Computed values

| crystal | space group | case | functional | remark | Sommerfeld constant [mJ/(mol K²)] |
|---|---|---|---|---|---|
| YMn2Ga2C | P4/mmm | -2% uniaxial strain along [100] | PBEsol+DMFT | - | 48.798 |
| Pt1 Se2 Te4 Ti2 | P6̄m2 | - | PBEsol+DMFT | - | 12.789 |
| FeGa2 | Fm-3m | - | PBEsol+DMFT | not the ground state | 13.959 |
| V2MoS6 | C2/m | - | PBEsol+DMFT | - | 11.007 |
| Se2 V5 | I4/mmm | - | PBEsol+DMFT | - | 22.127 |
| C1 Mo1 Si2 Ti1 Y2 | Cm | Cm order with 100% unlike pairs | PBEsol+DMFT | - | 10.675 |
| As1 Cu1 O1 Pd1 | P4/nmm | - | PBEsol+DMFT | - | 11.092 |
| Mn3 Rh1 | Pm3̄m | - | PBEsol+DMFT | - | 33.720 |
| TiMnCoSn | F-43m | - | PBEsol+DMFT | - | 1.500 |
| Ta1 Ti1 W2 (010) surface | Imm2 | 4.5 Å film | PBEsol+DMFT | - | 13.892 |
| Co3 Ni1 S4 Se4 | C2/m | - | PBEsol+DMFT | - | 18.32 |
| Cu2 Ni1 | Cmcm | - | PBEsol+DMFT | - | 4.740 |
| Mn1 Rh3 Ti4 | P4/mmm | - | PBEsol+DMFT | - | 16.936 |
| Zn3CoN | P4/mmm | +1% uniaxial strain along [001] | PBEsol+DMFT | - | 9.540 |
| C15 TiCo2 | Fd-3m | - | PBEsol+DMFT | - | 15.237 |
| Pt1 Ti2 | I4/mmm | - | PBEsol+DMFT | - | 4.233 |
| Ge1 Pd1 Pt1 | P6₃mc | - | PBEsol+DMFT | - | 2.211 |
| Al2 Cu1 Ru1 | Fm3̄m | - | PBEsol+DMFT | - | 3.960 |
| Al1 Mn1 Si1 (001) surface | P4/nmm | 17.1 Å film | PBEsol+DMFT | - | 31.86 |
| C2 Cr1 Hf1 | I4₁/amd | - | PBEsol+DMFT | - | 21.600 |
| Al1 Cu1 Ni1 Ti1 | F4̄3m | - | PBEsol+DMFT | - | 5.496 |
| CrAl4 | I4/m | - | PBEsol+DMFT | - | 13.585 |
| Cu4 Ni1 S5 | I4̄ | - | PBEsol+DMFT | - | 20.19 |
| CaPdPtGe2 | I-4m2 | - | PBEsol+DMFT | - | 5.940 |